strained cells' levels (r2SCAN, without spin-orbit coupling) run on InGeTe3 [R-3], temperature: 600, bands: hse06, carriers: electrons, doping: 19 finished: deformation potential constant E_1 for electrons = 4.1 eV
strained cells' levels (r2SCAN, without spin-orbit coupling) run on Ag2ZnO2 [P21/c] finished: deformation potential constant E_1 for electrons = 3.7 eV